DFT results

Q: What does r2SCAN meta-GGA give for FeCo2Si (F-43m)?
A: The total magnetic moment per formula unit is 5.35 μB.

Q: What does r2SCAN+rVV10 give for SnGaLa (Cmcm)?
A: The total magnetic moment is 0.00 μB per formula unit.

Q: What does DFT (PBE) give for AuBe5-type Ni5Zr (F-43m) (remark: doubtful)?
A: The net moment per formula unit is 0.59 μB.

Task: estimate the r2SCANh result for TiGa24Si5O48 (P2/m).
Answer: total magnetic moment per formula unit 0.00 μB

Task: estimate the revPBE result for Al2CuCo2Ir (P-4m2) (remark: not the ground state).
Answer: net magnetic moment 3.45 μB/formula unit

Task: estimate the r2SCAN+rVV10 result for Mn2YbSb2 (P-3m1) (remark: 4f moments left out).
Answer: net magnetic moment 0.00 μB/formula unit

Task: estimate the PBE+U result for Zn4Ni2Na2O7 (P42/mnm).
Answer: total spin moment 0.00 μB per formula unit

Q: What does r2SCAN+U give for Cu2FeRh3O7 (P-1)?
A: The total magnetic moment is 0.00 μB/formula unit.

Q: What does HSE06 hybrid DFT give for ZnLaSbO (P4/nmm)?
A: The net magnetic moment is 0.00 μB/formula unit.

Task: estimate the r2SCAN meta-GGA result for LaCoBeSi2 (I4mm).
Answer: total magnetic moment 0.00 μB/formula unit

Q: What does DFT (PBE) give for Be7Co2Si2 (Pm)?
A: The magnetic moment per formula unit is 0.00 μB.

Q: What does r2SCAN+rVV10 give for potassium tetratungstate (K2W4O13) (P-1)?
A: The total magnetic moment per formula unit is 0.00 μB.

Task: estimate the r2SCAN+rVV10 result for Fe2GeSi (P4/mmm).
Answer: total magnetization per formula unit 0.00 μ_B

Task: estimate the r2SCAN+U result for SrCdFe2O5 (Cc).
Answer: total spin moment 0.00 μB/formula unit

Task: estimate the r2SCAN meta-GGA result for CuCaSF (P4/nmm).
Answer: total spin moment 0.00 μB/formula unit

Task: estimate the r2SCAN meta-GGA result for CdAlSbS (Pca21).
Answer: magnetic moment per formula unit 0.00 μB

Task: estimate the HSEsol result for Al4SnFe7 (P-3m1) (remark: another spin order may be lower).
Answer: net magnetic moment 18.29 μB per formula unit

Task: estimate the r2SCAN+rVV10 result for Ga2SbSe (I41/amd).
Answer: net moment 0.00 μB/formula unit

Task: estimate the r2SCAN meta-GGA result for Ga2Cu2O5 (Pna21).
Answer: net magnetic moment 0.00 μB/formula unit

Task: estimate the DFT (PBE) result for Ba2NaOsO6 (Fm-3m).
Answer: net magnetic moment 0.60 μB per formula unit

Task: estimate the r2SCAN+rVV10 result for V2Tl5Cl9 (F222).
Answer: magnetic moment per formula unit 0.00 μB

Task: estimate the r2SCAN meta-GGA result for Zr2Os3Sb2 (R3m).
Answer: magnetic moment per formula unit 0.00 μB

Task: estimate the DFT (PBEsol) result for Co3Rh (Pm-3m).
Answer: total spin moment 5.83 μB/formula unit

Task: estimate the r2SCAN+rVV10 result for In2Sc6O (P-3m1).
Answer: net magnetic moment 3.7 μB/formula unit

Q: What does HSEsol give for Cu2Pb5Se6 (R-3m)?
A: The total magnetization per formula unit is 0.00 μ_B.

Task: estimate the r2SCAN meta-GGA result for V4WO13 (Pm).
Answer: magnetic moment 0.00 μB per formula unit

Task: estimate the r2SCAN meta-GGA result for ScZrC (F-43m).
Answer: total magnetization per formula unit 0.00 μ_B

Q: What does r2SCAN meta-GGA give for RhCd3O6 (Ia-3)?
A: The magnetic moment is 0.00 μB per formula unit.

Task: estimate the r2SCAN+rVV10 result for Ac4TeSeS4 (P-3m1).
Answer: net magnetic moment 0.00 μB per formula unit

Task: estimate the r2SCAN meta-GGA result for Ca3K2Si3O10 (P-1).
Answer: magnetic moment 0.00 μB per formula unit

Q: What does r2SCAN+rVV10 give for Sr5GeSb2 (Pnma)?
A: The magnetic moment is 0.00 μB/formula unit.

Task: estimate the r2SCAN+U result for MnH2CPO6 (C2/m).
Answer: total magnetic moment 0.00 μB per formula unit